{"formula": "TlLuTe2", "sg": "R-3m", "xc": "GGA-PBE", "unit-cell volume (hexagonal axes, 12 atoms) [Å³]": 411.2}
{"formula": "TiCo7", "sg": "P-6m2, hexagonal", "xc": "MS-B86bl", "remark": "doubtful", "volume of the conventional unit cell (Z = 1) [Å³]": 88.44}
{"formula": "FeSi-type TcSi", "xc": "GGA-PBEsol", "unit cell volume [Å³]": 105.7, "number of formula units Z": 4}
{"formula": "jadarite (NaLiHSiB3O8)", "xc": "MS2", "cell volume V [Å³]": 591.0, "number of formula units Z": 4, "volume per atom [Å³]": 9.850}
{"formula": "Ga3Br5", "sg": "P4/mmm, tetragonal", "xc": "r²SCAN+rVV10", "unit-cell volume (Z = 1) [Å³]": 214.7, "volume per atom [Å³]": 26.84}
{"formula": "TiTaSi4", "sg": "F222, orthorhombic", "xc": "r²SCAN", "unit cell volume [Å³]": 340.9, "number of atoms in the cell": 24, "volume per atom [Å³]": 14.20}
{"formula": "Sc2Ge2Te5", "sg": "P-3m1, trigonal", "xc": "rVV10", "unit-cell volume (Z = 1) [Å³]": 267.9, "volume per atom [Å³]": 29.76}
{"formula": "AcAsO3", "sg": "P2_1/m, monoclinic", "xc": "r²SCAN", "cell volume V [Å³]": 153.3, "number of formula units Z": 2, "volume per atom [Å³]": 15.33}
{"formula": "BiAuO2", "sg": "P21/m", "xc": "HSE", "unit cell volume [Å³]": 142.8, "number of formula units Z": 2}
{"formula": "GaPSe2S2", "sg": "P222, orthorhombic", "xc": "HSE", "cell volume V [Å³]": 411.6, "number of atoms in the cell": 12}
{"formula": "CaHF", "sg": "P4/nmm, tetragonal", "xc": "PBEsol+D3", "unit cell volume (Z = 2) [Å³]": 77.54, "volume per atom [Å³]": 12.92}
{"formula": "Ti3GeN", "sg": "Cmcm", "xc": "SevenNet-0 (machine-learned potential)", "unit cell volume [Å³]": 273.3, "number of formula units Z": 4}
{"formula": "B2 YbAu", "xc": "r²SCAN+rVV10", "volume of the unit cell (Z = 1) [Å³]": 44.18, "volume per atom [Å³]": 22.09}
{"formula": "AlPO4", "sg": "I-4", "xc": "GGA-PBE", "volume of the unit cell (Z = 2) [Å³]": 192.4, "volume per atom [Å³]": 16.03}
{"formula": "Ga2Al3Sb5", "sg": "Imm2, orthorhombic", "xc": "rev-vdW-DF2", "unit-cell volume [Å³]": 602.5, "number of formula units Z": 2, "volume per atom [Å³]": 30.12}
{"formula": "NiV2", "sg": "Fm-3m", "xc": "SevenNet-0 (machine-learned potential)", "cell volume V [Å³]": 171.4, "number of atoms in the cell": 12}
{"formula": "Cd3SnTe4", "sg": "Pm-3m", "xc": "GGA-PBEsol", "unit cell volume (Z = 1) [Å³]": 220.8}
{"formula": "KAg2SbS4", "sg": "I-42m, tetragonal", "xc": "r²SCAN+rVV10", "unit cell volume [Å³]": 393.6, "number of formula units Z": 2}
{"formula": "ordered SiTe1.25Se0.75", "sg": "I-4c2, tetragonal", "xc": "r²SCAN", "unit cell volume (96 atoms) [Å³]": 3188}
{"formula": "Li2TaNbO6", "sg": "R3", "xc": "PET-MAD-S 1.6 (machine-learned potential)", "cell volume V (hexagonal axes) [Å³]": 314.9, "number of formula units Z": 3}
{"formula": "CrRh", "sg": "Pm-3m, cubic", "xc": "r²SCAN", "conventional cell volume (2 atoms) [Å³]": 27.61}
{"formula": "Ga2SiTe", "sg": "Pna2_1, orthorhombic", "xc": "HSE", "conventional cell volume [Å³]": 415.7, "number of atoms in the cell": 16}
{"formula": "TiNiSn", "sg": "P6_3/mmc, hexagonal", "xc": "GGA-PBEsol", "unit cell volume [Å³]": 92.65, "number of atoms in the cell": 6, "volume per atom [Å³]": 15.44}
{"formula": "GaAlO3", "sg": "R3m, rhombohedral", "xc": "r²SCAN+D3(BJ)", "unit cell volume (hexagonal axes) [Å³]": 155.6, "number of atoms in the cell": 15}
{"formula": "Rh2AgSi", "sg": "P4/mmm, tetragonal", "xc": "GGA-PBEsol", "unit cell volume [Å³]": 55.24, "number of atoms in the cell": 4}
{"formula": "Co2Pd2SiGe", "sg": "P-6m2", "xc": "GGA-PBEsol", "remark": "not the ground state", "cell volume V [Å³]": 75.95, "number of formula units Z": 1}
{"formula": "NiAgCu2", "sg": "I-4m2, tetragonal", "xc": "GGA-PBEsol", "cell volume V [Å³]": 99.16, "number of formula units Z": 2}
{"formula": "CsTh3As4", "sg": "R-3m, rhombohedral", "xc": "r²SCAN", "cell volume V (hexagonal axes, Z = 3) [Å³]": 756.7}
{"formula": "CaRh5As3", "sg": "Cmcm, orthorhombic", "xc": "r²SCAN+rVV10", "unit cell volume [Å³]": 608.4, "number of formula units Z": 4}
{"formula": "Ta3PbS6", "sg": "P6_3/mcm, hexagonal", "xc": "MACE-MPA-0 (machine-learned potential)", "unit cell volume (Z = 2) [Å³]": 450.3, "volume per atom [Å³]": 22.51}
{"formula": "CaYCu2Si2", "sg": "P-3m1, trigonal", "xc": "r²SCAN", "conventional cell volume (Z = 1) [Å³]": 116.3}
{"formula": "NdFe2Co2Ge2", "sg": "Pnnm, orthorhombic", "xc": "GGA-PBE", "unit cell volume [Å³]": 212.0, "number of formula units Z": 2}